Computed values

m-HfO2, tantalum-on-hafnium substitution complexed with a carbon-on-oxygen substitution (TaHf–CO) by HSE06 -> (3+/4+) thermodynamic transition level above the valence band edge 2.43 eV, (3+/4+) thermodynamic transition level below the conduction band edge 3.26 eV, (2+/3+) thermodynamic transition level above the valence band edge 2.51 eV, (2+/3+) thermodynamic transition level below the conduction band edge 3.18 eV, (−/2+) thermodynamic transition level above the valence band edge 2.65 eV, (−/2+) thermodynamic transition level below the conduction band edge 3.04 eV
C2H4FNS (P-1), at 2 GPa by HSE06+D3 -> volume change -13.18 %
Ti2Nb3N5 (C2/m), (001) facet, d_slab = 9.7 Å by r²SCAN+D3(BJ)-ATM -> surface energy γ 2.26 J/m2
Pt7Ag5 (Pmm2) by r2SCAN -> lightness in the CIE L*a*b* color space 85, CIELAB red-green coordinate a* 0.00, color parameter b* 6, CIELAB chroma C* 6
RbNaSnF6 (P-31c) by r2SCAN -> absolute value of the nuclear quadrupole coupling constant of sodium 1.44 MHz, highest nuclear quadrupole resonance frequency of sodium 0.718 MHz, main component V_zz of the EFG tensor at Sn 1.66 ×10²¹ V/m², η_Q(Sn) 0.00, main component V_zz of the EFG tensor at F 10.7 ×10²¹ V/m², η_Q(F) 0.07
Heusler Pd2MnIn by r2SCAN -> electronic DOS at the Fermi energy 0.41 per eV per atom
wurtzite AlN (P63mc), sulfur-on-nitrogen substitution (SN) by HSE06 -> μ_spin(q = +1) 0 μB, μ_spin(q = 0) 1 μB
Rb2BeC17 (P-62m) by r²SCAN+rVV10 -> V/N 13.9 Å^3/atom
SnNbSe2 (P-6m2) by r2SCAN -> unscreened Drude ħω_p 3.93 eV, unscreened plasma energy (minimum over polarisation directions) 2.03 eV, position of the lowest plasmon resonance 19.17 eV, solar energy absorption of an opaque layer 51 %, light transmittance τ_v of a 10 nm layer 40 %, width of the energy range where the principal components of Re ε differ in sign 0.25 eV
FeCuSb (R3m) by r2SCAN -> modulus of rigidity 35 GPa, Young's modulus 93 GPa
ReOBr4 (I4/m) by r²SCAN+rVV10 -> saturation magnetisation μ_0M_s 0.076 T, spin polarization at E_F 100 %
amorphous Si18Ga7Se56.2Te18.8 by r²SCAN+D3 (remark: a learned potential made the glass) -> energy of formation (E_form) -0.283 eV atom⁻¹
GaAl3PSb3 (Cm) by LDA -> directionally averaged hole effective mass (harmonic mean) 0.168 m₀
alpha-UCdO4, +4.5% biaxial strain in (0001), no Poisson relaxation by PBEsol -> directionally averaged hole effective mass (harmonic mean) 1.843 m₀, strain energy 53.34 meV per atom, average in-plane normal stress (+ tensile, − compressive) 13.34 GPa
Cd2Zn3S2Se3 (R3m), -1% biaxial strain in the (11-20) plane by Stillinger-Weber (force field) -> strain energy 1.913 meV per atom, average in-plane normal stress (+ tensile, − compressive) -1.306 GPa
Ca2BN2F (Pnma), electrons by HSE06 with spin–orbit coupling -> peak relaxation-time-normalized power factor at 300 K with S at least 100 μV K⁻¹ in absolute value 4.1 ×10¹⁰ W/(m K² s)
CuNiF4 (Cmmm) by r²SCAN+U -> bandgap pressure coefficient α_P -1.0 meV/GPa, theoretical bandgap volume deformation potential α_V 0.12 eV, theoretical volume deformation potential of the minimum direct band gap 0.11 eV, logarithmic volume derivative of the magnetic moment 0.06, bulk modulus (K) 127 GPa
YTi6Ge4 (R-3m) by r2SCAN -> main component V_zz of the EFG tensor at Y -6.15 ×10²¹ V/m², η_Q(Y) 0.00, main component V_zz of the EFG tensor at Ti -3.53 ×10²¹ V/m², η_Q(Ti) 0.32, absolute value of the nuclear quadrupole coupling constant of titanium 21.1 MHz, highest nuclear quadrupole resonance frequency of titanium 4.47 MHz
Hf4AlGe (P4/mcc) by r2SCAN -> Al–Al nearest-neighbor distance 2.64 Å, Ge–Ge nearest-neighbor distance 2.64 Å, d_NN(Hf–Ge) 2.84 Å
KTl5Cl6 (C2/m) by r²SCAN+rVV10 -> bandgap pressure coefficient α_P -135 meV/GPa, theoretical bandgap volume deformation potential α_V 3.23 eV, theoretical volume deformation potential of the minimum direct band gap 3.12 eV, bulk modulus (K) 23.8 GPa
Fe2OF2 (C2/c) by r²SCAN+U -> electron effective mass along a direction 16° from [10−1] 0.49 m₀, electron effective mass along b 0.53 m₀, electron effective mass along a direction 7° from [101] 0.56 m₀
La2O3 (R-3) by r2SCAN -> ab-plane effective electron mass 0.76 m₀, effective electron mass in the c direction 0.56 m₀
HfAu4 (I4/m) by r2SCAN -> C16 5.7 GPa
La2ZrO5 (Pnma) by HSE06 -> theoretical E_g^dir 5.61 eV